Computed values

We ran DFT-r2SCAN on Zr3Ni3PdAs4 (Pm) and found that its mean Bader charge (Zr) is 1.62 e, its mean Bader charge (Ni) is -0.16 e, its mean Bader charge (Pd) is -0.62 e and its mean Bader charge (As) is -0.94 e.
We ran DFT-r2SCAN on CaLa7 (Fm-3m) and found that its mean Bader charge (Ca) is 1.05 e and its mean Bader charge (La) is -0.15 e.
When Y6Ag5 (Immm) is calculated with DFT-r2SCAN, the mean Bader charge (Y) is 1.51 e and the mean Bader charge (Ag) is -1.81 e.
We ran DFT-r2SCAN on Pt2PdSi (Cmcm) and found that its mean Bader charge (Pt) is -0.69 e, its mean Bader charge (Pd) is -0.03 e and its mean Bader charge (Si) is 1.41 e.